compound	space group	method	cell volume V (Z = 4) [Å³]
ScZrRuFe	F4̄3m	r2SCAN	257.1